According to PBEsol+DMFT, a (11-20) surface slab of RuB (approximately 7 Å thick, with Fe on the outermost Ru sites) has an electronic heat capacity coefficient of 19.370 mJ/(mol K²). According to PBEsol+DMFT, InRuAs in P-62m has an electronic heat capacity coefficient of 5.613 mJ/(mol K²). At the r2SCAN+rVV10 level, AgInTeSe in I212121 shows a phonon contribution to the entropy (T = 50 K) of 42.0 J/(mol K), a phonon contribution to the entropy (T = 100 K) of 86.8 J/(mol K), a phonon contribution to the entropy (T = 200 K) of 147.2 J/(mol K), a phonon contribution to the entropy (T = 298 K) of 185.2 J/(mol K), a phonon contribution to the entropy (T = 600 K) of 253.6 J/(mol K) and a phonon contribution to the entropy (T = 1000 K) of 304.4 J/(mol K). According to r2SCAN, SrO in P63/mmc has a heat capacity Cv at 50 K of 8.8 J/(mol K), a heat capacity Cv at 100 K of 24.4 J/(mol K), a heat capacity Cv at 200 K of 39.6 J/(mol K), a heat capacity Cv at 298 K of 44.6 J/(mol K), a heat capacity Cv at 600 K of 48.4 J/(mol K) and a heat capacity Cv at 1000 K of 49.4 J/(mol K). Measurements on SrO (Fm-3m) find a heat capacity of 44.56 J/(mol K) (298 K). At the PBEsol+DMFT level, TaNi2Au in Fmmm shows an electronic heat capacity coefficient of 14.316 mJ/(mol K²). At the r2SCAN+U level, Pu7SbBr12 in R-3 shows an energy above the convex hull of 0.0 meV per atom, a DOS at the Fermi level of 0.32 per eV per atom, an unenhanced Sommerfeld coefficient γ of 15.0 mJ/(mol K²), a crystal density of 6.01 g/cm³ and a N(EF) with SOC of 0.77 per eV per atom. At the r2SCAN, quasi-harmonic to first order, at constant pressure, with the electrons' part, if any level, ScNbC2 in R-3m shows a Cp(300 K) from r2SCAN of 74.0 J/(mol K). According to r2SCAN, In4Sn3O12 in P1 has a heat capacity Cv at 50 K of 59 J/(mol K), a heat capacity Cv at 100 K of 154 J/(mol K), a heat capacity Cv at 200 K of 293 J/(mol K), a heat capacity Cv at 298 K of 367 J/(mol K), a heat capacity Cv at 600 K of 441 J/(mol K) and a heat capacity Cv at 1000 K of 462 J/(mol K). At the r2SCAN level, CaZn4 in I4/mmm shows an energy above the convex hull of 24 meV per atom, a cohesive energy (E_coh) of 1.84 eV per atom, a DOS at the Fermi level of 0.46 per eV per atom, an unenhanced Sommerfeld coefficient γ of 5.40 mJ/(mol K²) and a crystal density of 5.42 g/cm³. At the r2SCAN level, Ca2Zn(BO3)2 in C2/m shows a heat capacity Cv at 50 K of 28 J/(mol K), a heat capacity Cv at 100 K of 85 J/(mol K), a heat capacity Cv at 200 K of 152 J/(mol K), a heat capacity Cv at 298 K of 187 J/(mol K), a heat capacity Cv at 600 K of 238 J/(mol K) and a heat capacity Cv at 1000 K of 258 J/(mol K). At the r2SCAN level, Ca3P3N7 in P2/c shows a phonon contribution to the entropy (T = 50 K) of 13 J/(mol K), a phonon contribution to the entropy (T = 100 K) of 51 J/(mol K), a phonon contribution to the entropy (T = 200 K) of 134 J/(mol K), a phonon contribution to the entropy (T = 298 K) of 208 J/(mol K), a phonon contribution to the entropy (T = 600 K) of 381 J/(mol K) and a phonon contribution to the entropy (T = 1000 K) of 530 J/(mol K). According to r2SCAN, Pd2Cu6Ge in C2/m has an energy above the convex hull of 104 meV per atom, a cohesive energy (E_coh) of 4.01 eV per atom, a DOS at the Fermi level of 0.30 per eV per atom, an unenhanced Sommerfeld coefficient γ of 6.39 mJ/(mol K²) and a crystal density of 9.46 g/cm³. At the r2SCAN+rVV10 level, Ag3RuCl8 in R-3m shows an energy above the convex hull of 1 meV per atom, a cohesive energy (E_coh) of 2.94 eV per atom, a DOS at the Fermi level of 0.22 per eV per atom, an unenhanced Sommerfeld coefficient γ of 6.1 mJ/(mol K²) and a crystal density of 4.17 g/cm³. At the r2SCAN level, HfPtIn in P-62m shows an energy above the convex hull of 15 meV per atom, a cohesive energy (E_coh) of 5.66 eV per atom, a DOS at the Fermi level of 0.21 per eV per atom, an unenhanced Sommerfeld coefficient γ of 1.50 mJ/(mol K²), a crystal density of 14.08 g/cm³ and a formation energy with SOC of -0.849 eV per atom. At the r2SCAN level, Hf2Pd5Pt in Pbam shows an energy above the convex hull of 6 meV per atom, a cohesive energy (E_coh) of 5.79 eV per atom, a DOS at the Fermi level of 0.11 per eV per atom, an unenhanced Sommerfeld coefficient γ of 2.16 mJ/(mol K²), a crystal density of 14.22 g/cm³ and a formation energy with SOC of -0.922 eV per atom. According to PBEsol, alpha-cristobalite SiO2 in P41212 has an average linear CTE at 300 K of 29.67 ppm/K, an α⊥c(300 K) of 21.55 ppm/K, an αc at 300 K of 45.90 ppm/K, an average Grüneisen parameter at 300 K of 0.659, a Cp at 300 K of 46.20 J/(mol K) and a S at 298.15 K of 47.61 J/(mol K). Measurements on it find a linear thermal expansion coefficient of 12.5 10⁻⁶/K (α-cristobalite, 293 to 373 K), a linear thermal expansion coefficient of 52.7 10⁻⁶/K (low cristobalite, along c, 301 to 491 K), a heat capacity of 45 J/(mol K) (low cristobalite, 298 K) and a standard entropy of 42.7 J/(mol K) (α-cristobalite, 298.15 K). Measurements on SiO2 (α) find a Grüneisen parameter of 0.7.